When Nb2LaSrO6 in No. 225 is calculated with DFT-r2SCAN, the cell volume (40 atoms) is 530.0 Å³. When Cd3SnS2Te2 in Pmm2 is calculated with DFT-r2SCAN, the cell volume (8 atoms) is 200.9 Å³. We ran revPBE on marcasite-type ruthenium diphosphide in No. 58 and found that its cell volume is 89.16 Å³, its number of formula units Z is 2 and its volume per atom is 14.86 Å³. We ran DFT-r2SCAN on CaPt2P4 in I4/mmm and found that its cell volume (Z = 2) is 263.1 Å³. When cuprite-type silver oxide is calculated with DFT-HSE06, the cell volume is 109.9 Å³ and the number of formula units Z is 2. We ran DFT-r2SCAN on Pb6SrBa in No. 225 and found that its cell volume is 1035 Å³, its number of formula units Z is 4 and its volume per atom is 32.33 Å³. When ReZrN3 in No. 63 is calculated with DFT-r2SCAN, the cell volume (Z = 4) is 209.8 Å³. When ZnNiSm in No. 189 is calculated with DFT-r2SCAN, the cell volume (9 atoms) is 164.2 Å³.